Calculated properties

formula & space group & theory & result \\
\hline
orthorhombic NiPt$_{3}$S$_{4}$ & Fmmm & SevenNet-l3i5 (machine-learned potential) & unit cell volume 585.7 Å³; number of atoms in the cell 32; volume per atom 18.30 Å³ \\
tetragonal WCo$_{2}$Al$_{3}$ & P4/mmm & r2SCAN & volume of the unit cell (Z = 1) 75.24 Å³ \\